DFT results

At the PET-OMAD-S (machine-learned potential) level, AuCuZn2 (Pmmn) shows a unit cell volume of 110.4 Å³, a number of formula units Z of 2 and a volume per atom of 13.80 Å³.
According to DFT (PBEsol), CmCl₃ (P6₃/m, #176) has a unit cell volume (8 atoms) of 192.3 Å³.
According to hybrid DFT (HSE06), AuCaSrP (Cm, #8) has a unit cell volume of 481.9 Å³ and a number of atoms in the cell of 16.
According to hybrid DFT (HSE06), Cu₂Ir₃CoBa₂ (Pm, #6) has a unit cell volume of 180.2 Å³, a number of formula units Z of 1 and a volume per atom of 22.53 Å³.
At the DFT (r2SCAN) level, AlNi₄Mn₃ (Im-3m, #229) shows a unit cell volume of 196.6 Å³ and a number of atoms in the cell of 16.
At the r2SCAN+rVV10 level, Al₂MgS₄ (P-3m1, #164) shows a unit cell volume of 143.6 Å³, a number of formula units Z of 1 and a volume per atom of 20.52 Å³.
According to rSCAN, CoCuAl2 (P-6m2) has a unit cell volume of 50.63 Å³, a number of formula units Z of 1 and a volume per atom of 12.66 Å³.
At the DFT (r2SCAN) level, LuZnKH₆ (P3m1, #156) (remark: doubtful: it relaxed to a cell whose proportions differ from the given one's by over 8%) shows a unit cell volume of 99.66 Å³ and a number of atoms in the cell of 9.
According to DFT (PBEsol), Al₂In₃N₂As₃ (R3m, #160) has a unit cell volume (hexagonal axes) of 614.3 Å³ and a number of atoms in the cell of 30.
At the DFT (r2SCAN) level, Mg2Zn2Ga7 (C2/m) shows a unit cell volume of 399.3 Å³ and a number of atoms in the cell of 22.
According to DFT (PBE), In₇Nb (Im-3m, #229) has a unit cell volume (Z = 2) of 386.8 Å³.
According to DFT (r2SCAN), ZnCrO₂ (R-3m, #166) has a unit cell volume (hexagonal axes, Z = 3) of 137.3 Å³ and a volume per atom of 11.44 Å³.
At the DFT (r2SCAN) level, NaLiN2 (Pnma) shows a unit cell volume of 178.4 Å³, a number of formula units Z of 4 and a volume per atom of 11.15 Å³.
According to r2SCAN+U, CoAgK₂F₆ (Fm-3m, #225) has a unit cell volume (40 atoms) of 613.6 Å³.
At the r2SCAN+rVV10 level, ZnCd₄Te₅ (I-4, #82) shows a unit cell volume of 663.6 Å³ and a number of formula units Z of 2.
According to PET-MAD-S 1.6 (machine-learned potential), YGaN₂ (P4/mmm, #123) has a unit cell volume (Z = 1) of 50.21 Å³.
At the r2SCAN+rVV10 level, NaKS (P-43m, #215) shows a unit cell volume of 333.2 Å³ and a number of formula units Z of 4.
At the rSCAN level, PtB (P4/nmm, #129) shows a unit cell volume of 46.62 Å³ and a number of atoms in the cell of 4.
At the DFT (PBEsol) level, ZnCdLi₆ (R-3m, #166) shows a unit cell volume (hexagonal axes) of 401.6 Å³ and a number of formula units Z of 3.
At the SevenNet-0 (machine-learned potential) level, Sr2SbTaO6 (P4/mmm) shows a unit cell volume of 146.5 Å³ and a number of atoms in the cell of 10.
According to DFT (PBE), CaCdAsBr (Pmm2) has a unit cell volume of 146.1 Å³, a number of atoms in the cell of 4 and a volume per atom of 36.53 Å³.
At the DFT (PBEsol) level, SnCd₂Sr₃Ge (Imm2, #44) (remark: doubtful: it relaxed to a cell whose proportions differ from the given one's by over 8%) shows a unit cell volume of 429.1 Å³ and a number of atoms in the cell of 14.
According to DFT (r2SCAN), dhcp La (P63/mmc) has a unit cell volume (4 atoms) of 149.1 Å³.
According to r2SCAN+rVV10, Ru₂CuOI₆ (P-1, #2) has a unit cell volume of 1750 Å³, a number of atoms in the cell of 60 and a volume per atom of 29.16 Å³.